First-principles data

- AlRh3Gd2 (R-3m): GGA-PBEsol volume of the unit cell (hexagonal axes) 314.9 Å³, number of atoms in the cell 18